Simulation summary

Cu as a dilute alloying solute in tetragonal VTa4Si3 (space group No. 140) was studied in DFT (PBEsol), where its enthalpy of dissolution per Cu atom equals 0.62 eV, its enthalpy of solution of Cu at saturation equals 0.74 eV, its Cu-induced volume change per dopant atom equals -0.1 Å^3 and its change in heat of solution ΔH_sol on going from the elemental reference to saturation equals 0.12 eV.

A dilute Cu solute in TaVB2 (space group Pmc21) was studied in r2SCAN meta-GGA, where its enthalpy of dissolution per Cu atom equals 1.97 eV, its enthalpy of solution of Cu at saturation equals 1.97 eV, its Cu-induced volume change per dopant atom equals 0.4 Å^3 and its change in heat of solution ΔH_sol on going from the elemental reference to saturation equals 0.00 eV.